DFT results

Formula; Symmetry; Functional; Frequency of the most intense infrared-active mode [cm^-1]; Integrated molar absorption coefficient of the strongest IR line [km/mol per formula unit]; Volume-normalized sum of all IR mode intensities [km/mol per Å³]; Fraction of the total IR intensity in the strongest line [%]; ω_max(Γ) without LO-TO splitting [cm^-1]
tetragonal Br1 N1 Ti1; P4/nmm; r2SCAN+rVV10; 358; 6649; 110.94; 96; 661